DFT results

SnMoS4 in P-6m2 by PBE+D3(BJ) => unit cell volume (Z = 1) 116.6 Å³
LiBeB3N4 in #5 by r2SCANh => conventional cell volume 175.1 Å³, number of formula units Z 2, volume per atom 9.730 Å³
KMo2P3O14 in P21 by DFT-r2SCAN => unit cell volume (Z = 2) 602.4 Å³
α-CF4 in #15 by HSE06+D3 (remark: doubtful: the pseudopotential, basis or grid may have caused an error) => unit-cell volume (20 atoms) 268.4 Å³, volume per atom 13.42 Å³